DFT results

A (11-2)-oriented surface of Cu2CdSiSe3S (Cm) (Cu-terminated, with S beneath, from the bulk band edges) was studied in HSE06, where its surface IP equals 5.78 eV.
Within PBEsol, ZnC4H4S4 (C2) (remark: doubtful) is found to have an electron effective mass m* of 1.74 m_0.
La2FeN3 (Immm) was studied in r2SCAN+SOC, where its orbital moment μL of Fe for spins parallel to the c axis equals 0.044 μB.
Within MACE-MPA-0 (machine-learned potential), NaBaSF (P4/nmm) (+3.6% uniaxial strain along [001], other dimensions held) is found to have an elastic strain energy of 6.081 meV/atom and a uniaxial stress σ (positive in tension) of 2.257 GPa.
NaIr3B2 (P6/mmm) was studied in r²SCAN, where its iridium 5d density of states at the Fermi energy per eV per iridium atom equals 0.59 and its boron 2p density of states at the Fermi energy per eV per boron atom equals 0.12.
CaHfAsP (R3m) was studied in r²SCAN, where its volume equals 21.8 Å³/atom.
PdAg6 (R-3m) was studied in EAM (force field), where its volume equals 17.2 Å³/atom.
SrMn4O8 (C2/m) was studied in r2SCAN+U (remark: without LO-TO splitting), where its maximum zone-center phonon frequency (no LO-TO splitting) equals 626 cm-1.
BaRh2Si2 (P2_1/c) was studied in r²SCAN, where its density of states at the Fermi level equals 0.32 per eV per atom.
Within r²SCAN, Pd6ZnSb (P4/mmm) is found to have an average Bader charge of Pd of -0.22 e, an average Bader charge of Zn of 0.56 e and an average Bader charge of Sb of 0.74 e.
cubic GaAs(110) covered by rhombohedral NaTlO2(10-14) was studied in r2SCAN+rVV10 with HSE06 band edges, where its valence band offset Ev(NaTlO2) − Ev(GaAs) equals -2.18 eV and its conduction band offset Ec(NaTlO2) − Ec(GaAs) equals -1.66 eV.
NaInTe2 (I4/mcm) was studied in r2SCAN+rVV10, where its Te 5p-band center vs. VBM (occupied states) equals -1.87 eV.
Within PBEsol, VGe3S8 (Immm) (remark: not the ground state; doubtful: the cell and its end members may not have kept one structure) is found to have a mixing energy relative to VS2 and GeS2 in the P42/mnm structure of -4.340 meV/atom.
Within r²SCAN, Sc4CNS2 (P2/m) is found to have a density of states at the Fermi level of 0.24 per eV per atom.
Ti2S (P6_3/mmc) was studied in PET-OMAD-S (machine-learned potential) (remark: without LO-TO splitting), where its maximum zone-center phonon frequency (no LO-TO splitting) equals 369 cm-1.
an In2Se3-oct/ZrSe2 heterobilayer was studied in HSE06 with r2SCAN's spin-orbit shift, where its computed bandgap of ZrSe2 equals 1.08 eV and its computed bandgap of In2Se3-oct equals 1.50 eV.